DFT results

Formula & Space group & Case & Method & Remark & Result \\
\hline
AlGeO₃ & P-31m, no. 162 & temperature: 300 & DFT-HSE06 & - & lattice thermal conductivity in its best direction at 300 K by the Boltzmann equation in HSE06 50.28 W/(m K); mean lattice thermal conductivity with one isotope of each element at 300 K by the Boltzmann equation in HSE06 46.23 W/(m K); share of the heat-carrying phonons' scattering that is by four-phonon collisions at 300 K by the Boltzmann equation in HSE06 1.8 %; free path beyond which half of the heat is carried at 300 K by the Boltzmann equation in HSE06 218.6 nm; lattice thermal conductivity along a at 300 K by the Boltzmann equation in HSE06 50.28 W/(m K); lattice thermal conductivity along b at 300 K by the Boltzmann equation in HSE06 50.28 W/(m K) \\
TiMgAg₂Se₄ & I-4, no. 82 & - & r2SCAN and r2SCAN+rVV10 & signs depend on the cell's orientation & ions' part of the Pockels coefficient (r41) -2.16 pm/V; ions' part of the Pockels coefficient (r63) -1.23 pm/V; ions' part of the Pockels coefficient (r13) -0.32 pm/V; ions' part of the Pockels coefficient (r51) -0.51 pm/V \\
BaZn2(PO4)2 & P21/c & - & DFT-r2SCAN & - & electron mass (at 11° from [10−1]) 0.49 m_e; electron mass (along b) 0.50 m_e; electron mass (at 15° from [101]) 0.52 m_e \\
BaSrCaMgSi2O8 & P3m1 & electrons & HSE06+SOC & - & highest power factor over relaxation time (with a coefficient of at least 100 microvolt per K, 300 K) 2.7 ×10¹⁰ W/(m K² s); highest power factor over relaxation time (with a coefficient of at least 100 microvolt per K, 600 K) 9.3 ×10¹⁰ W/(m K² s) \\
In₂SSe₂ & Cm, no. 8 & - & PET-OMAD-S (machine-learned potential) & - & lowest optical phonon at the zone centre (negative if imaginary) 28.13 cm⁻¹ \\
CoIrSi & P4/nmm, no. 129 & - & DFT-PBEsol & - & density 12.76 g/cm³; mean distance to the nearest neighbour 2.307 Å; lattice constant a 3.530 Å; lattice constant c 5.830 Å; mean distance from the Ir site to its 9 nearest neighbours 2.594 Å \\
Ni₆Y₃Ge₂ & Im-3m, no. 229 & - & DFT-r2SCAN & - & plasma frequency 1.34 eV; rms Fermi velocity 2.10 ×10⁵ m/s; resistivity times mean free path 63.8 ×10⁻¹⁶ Ω m² \\
SnNiMg₁₄ & P-6m2, no. 187 & neutral Mg vacancy (VMg) (next to 10 Mg and 2 Sn), 32-site supercell, all Δμ = 0 relative to the elemental phases & PET-OMat-S (machine-learned potential) & - & formation energy 0.70 eV \\
ordered ZnTe₀.₈₇₅S₀.₁₂₅ & P3m1, no. 156 & - & r2SCANh & doubtful: it includes the strain energy of another functional's geometry & energy of mixing from ZnS and ZnTe in the P63mc structure 23.04 meV/atom \\
Ga3In2N4Sb & Imm2 & - & DFT-PBEsol & - & lowest optical phonon at the zone centre (negative if imaginary) 34.21 cm⁻¹ \\
tellurite (tellurium dioxide) & - & H interstitial (Hᵢ) & r2SCAN+rVV10 with HSE06 band edges & further charges may be stable & transition level above valence band (+1/-1) 2.89 eV; transition level below conduction band (+1/-1) 0.41 eV \\
YK₂O₆Br & Fm-3m, no. 225 & - & SCAN+rVV10 & - & formation energy -1.55 eV per atom \\
ordered MgSnAs₀.₅P₁.₅ & C2, no. 5 & electron transport & HSE06+SOC & - & highest power factor over relaxation time (with a coefficient of at least 100 microvolt per K, 300 K) 1.5 ×10¹⁰ W/(m K² s) \\
zinc-blende GaAs & F-43m & N on As's site next to S on As's site & DFT-r2SCAN & - & lowest energy found relative to the nearest pair (charge +1, 5.67 Å apart) -0.04 eV \\
rock-salt tungsten mononitride & - & - & DFT-HSE06 & - & computed band gap 0.00 eV \\
CsAlTe2 & Ama2 & - & HSE06+BSE & - & binding energy of the lowest direct exciton 0.900 eV \\
CrOF & P2₁/c, no. 14 & - & DFT-HSE06 & - & computed band gap 4.03 eV \\
TiCr₃Cu₂Se₈ & R-3m, no. 166 & - & r2SCAN+SOC & - & spin magnetisation 0.35 T \\
PbLiNaF₆ & P-31c, no. 163 & - & DFT-r2SCAN & - & elastic constant (C11) 69.6 GPa; elastic constant (C12) 31.3 GPa; elastic constant (C13) 23.1 GPa; elastic constant (C33) 38.1 GPa; elastic constant (C44) 21.4 GPa; elastic constant (C15) 4.2 GPa \\
GdPSe3S & P-1 & - & r2SCAN+rVV10 & - & electrons per atom (filled shells, S 3p) 4.5; band centre from the valence band top (filled shells, S 3p) -2.88 eV \\
PuPbAgCl₆ & P4₂nm, no. 102 & - & r2SCAN+rVV10 & - & magnetisation 0.22 T \\
CoMg₁₄Ca & P-6m2, no. 187 & - & DFT-r2SCAN & - & net magnetic moment 0.10 μB per atom \\
Mg₂NiSe₂O₆Cl₂ & C2/m, no. 12 & - & r2SCAN+U & - & mean Bader charge (Mg) 1.77 e; mean Bader charge (Ni) 1.34 e; mean Bader charge (Se) 2.08 e; mean Bader charge (Cl) -0.82 e; mean Bader charge (O) -1.24 e \\
Ca₅Si₂N₆ & C2/m, no. 12 & hole transport & HSE06+SOC & - & Seebeck coefficient at 600 K (doping 1e+18 per cm³) 706 μV/K; Seebeck coefficient at 600 K (doping 1e+19 per cm³) 508 μV/K; Seebeck coefficient at 600 K (doping 1e+20 per cm³) 311 μV/K; Seebeck coefficient at 600 K (doping 1e+21 per cm³) 127 μV/K \\